Computed values

Compound & Space group & System & Theory & Remark & Result \\
\hline
Zr3Nb3N4 & R32 & - & PBEsol+DMFT & - & largest lasting moment of a d shell in the paramagnet 0.074 μB; largest instantaneous moment of a d shell 1.647 μB; mass enhancement of the quasiparticles 1.033 \\
α-Ti & P63/mmc & -2.4% uniaxial strain along [1-100] & PBEsol+DMFT & - & largest lasting moment of a d shell in the paramagnet 0.146 μB; largest instantaneous moment of a d shell 1.678 μB; mass enhancement of the quasiparticles 1.204 \\
cubic AlPtCoMn & F-43m & - & PBEsol+DMFT & - & largest lasting moment of a d shell in the paramagnet 3.686 μB; largest instantaneous moment of a d shell 3.820 μB \\
tetragonal iron mononitride & I4/mmm & - & PBEsol+DMFT & - & largest lasting moment of a d shell in the paramagnet 1.905 μB; largest instantaneous moment of a d shell 2.463 μB; mass enhancement of the quasiparticles 4.044 \\
trigonal InNiAu$_2$Co & P3m1 & - & PBEsol+DMFT & - & largest lasting moment of a d shell in the paramagnet 1.106 μB; largest instantaneous moment of a d shell 1.641 μB; mass enhancement of the quasiparticles 3.275 \\
orthorhombic Fe$_2$CaO$_3$ & Immm & - & PBEsol+DMFT & - & largest lasting moment of a d shell in the paramagnet 3.855 μB; largest instantaneous moment of a d shell 3.874 μB \\
tetragonal PdMnYGe$_2$ & I-4m2 & in the unit cell of YMnNiGe$_2$ & PBEsol+DMFT & - & largest lasting moment of a d shell in the paramagnet 2.789 μB; largest instantaneous moment of a d shell 3.123 μB \\
Mn3Pd4 & C2/m & - & PBEsol+DMFT & not the ground state & largest lasting moment of a d shell in the paramagnet 3.994 μB; largest instantaneous moment of a d shell 4.077 μB \\
tetragonal MnFe$_2$GeN & I4/mcm & - & PBEsol+DMFT & - & largest lasting moment of a d shell in the paramagnet 1.404 μB; largest instantaneous moment of a d shell 2.386 μB; mass enhancement of the quasiparticles 2.358 \\
γ′-Ni$_3$Ti & - & - & PBEsol+DMFT & - & largest lasting moment of a d shell in the paramagnet 0.110 μB; largest instantaneous moment of a d shell 1.611 μB; mass enhancement of the quasiparticles 1.192 \\
tetragonal NiZrGe$_4$ & P4/mmm & - & PBEsol+DMFT & - & largest lasting moment of a d shell in the paramagnet 0.018 μB; largest instantaneous moment of a d shell 0.983 μB; mass enhancement of the quasiparticles 1.026 \\
tetragonal Cu$_2$ScO$_4$ & I4$_1$/a & neutral H in an interstitial position, 28-atom simulation cell & PBEsol+DMFT & - & largest lasting moment of a d shell in the paramagnet 0.719 μB; largest instantaneous moment of a d shell 0.920 μB \\
orthorhombic Mn$_3$Ba$_2$O$_5$ & Immm & - & PBEsol+DMFT & - & largest lasting moment of a d shell in the paramagnet 4.799 μB; largest instantaneous moment of a d shell 4.820 μB \\
rhombohedral Rh$_6$Hf$_7$ & R-3m & - & PBEsol+DMFT & - & largest lasting moment of a d shell in the paramagnet 0.046 μB; largest instantaneous moment of a d shell 1.235 μB; mass enhancement of the quasiparticles 1.029 \\
tetragonal Cu$_2$Au$_9$Mn & P4/mmm & at a pressure of 5 GPa & PBEsol+DMFT & - & largest lasting moment of a d shell in the paramagnet 3.972 μB; largest instantaneous moment of a d shell 4.046 μB \\
Hf3ZrCo4Ni4In4 & P-43m & - & PBEsol+DMFT & - & largest lasting moment of a d shell in the paramagnet 0.665 μB; largest instantaneous moment of a d shell 1.503 μB; mass enhancement of the quasiparticles 1.941 \\